DFT results

Task: estimate the r2SCAN result for Ag2Ga4Al3 (C2/m).
Answer: Ag 4d contribution to N(EF) in states per eV per Ag atom 0.053, Ga 4s contribution to N(EF) in states per eV per Ga atom 0.083, Ga 4p contribution to N(EF) in states per eV per Ga atom 0.30 and Al 3p contribution to N(EF) in states per eV per Al atom 0.23

Q: What does PBEsol give for zeta′-Au5Sn (P = 15 GPa)?
A: The lowest Γ-point phonon frequency excluding acoustic modes (imaginary reported as negative) is 54.42 1/cm.

Q: What does r2SCAN+U give for BiMnGaO5 (Pbam, No. 55)?
A: The total magnetic moment per atom is 0.00 Bohr magnetons per atom.

Task: estimate the r2SCAN + SOC result for n-type carriers in BaSr2Te3 (P-3m1, No. 164).
Answer: thermopower at 300 K for a doping level of 1e+18 cm⁻³ -486 μV/K, thermopower at 300 K for a doping level of 1e+19 cm⁻³ -291 μV/K, thermopower at 300 K for a doping level of 1e+20 cm⁻³ -118 μV/K and thermopower at 300 K for a doping level of 1e+21 cm⁻³ -28 μV/K

Q: What does r2SCAN give for Rb2Mg5Pb3 (I4/mmm)?
A: The real permittivity ε′ at 633 nm is 12 and the imaginary part of the relative permittivity at 633 nm is 24.

Q: What does r2SCAN+rVV10 give for GeS2 (Ibam) (at 300 K)?
A: The κph is 6.8 W/(m·K), the isotopically pure lattice thermal conductivity is 7.1 W/(m·K), the lattice thermal conductivity of a polycrystal with 100 nm grains is 5.2 W/(m·K), the lattice thermal diffusivity is 4.8 mm²/s, the CV is 1.41 MJ/(m³ K) and the heat-capacity-weighted anharmonic linewidth-to-frequency ratio in percent is 2.1.

Task: estimate the PBEsol result for FrKNaAs (P-3m1).
Answer: lowest Γ-point phonon frequency excluding acoustic modes (imaginary reported as negative) 21.83 1/cm

Task: estimate the r2SCAN+rVV10 result for Sn2SeS (Pmn21) (at 300 K).
Answer: lattice thermal conductivity κL in the a direction 3.0 W/(m·K), κL along b 0.81 W/(m·K) and lattice part of the thermal conductivity along c 1.5 W/(m·K)

Q: What does r2SCAN give for La3MgIn2 (P-3m1, No. 164)?
A: The number of electrons in occupied 5d states per La atom is 2.3, the lanthanum 5d band centre (filled states only, Fermi level at zero) is -1.43 eV, the number of electrons in occupied 4f states per La atom is 0.1, the lanthanum 4f band centre (filled states only, Fermi level at zero) is -0.83 eV, the number of electrons in occupied 5s states per In atom is 1.2 and the indium 5s band centre (filled states only, Fermi level at zero) is -5.29 eV.

Task: estimate the r2SCAN+D3(BJ) result for C8H5ClN4 (P-1, No. 2).
Answer: theoretical smallest direct gap 2.998 eV

Task: estimate the r2SCAN+rVV10 shifted to the HSE06 gap result for C14H28Eu2N4O24 (P-1).
Answer: direct absorption edge (α = 1 μm⁻¹) 3.34 eV, theoretical onset–gap separation (E_onset − E_gap) 0.13 eV, direct absorption edge (α = 10 μm⁻¹) 5.91 eV, direct contribution to the absorption coefficient at 589 nm 0.00 per μm and ideal solar cell efficiency for a 0.5 μm thick absorber with direct absorption only 1.7 %

Task: estimate the PBEsol+SOC result for Pt6Al8Si (R-3, No. 148) (lattice fixed to that of Pt6Ga8Si).
Answer: D(E) averaged from about 0.4 eV below to about 0.4 eV above EF 0.194 states/eV per atom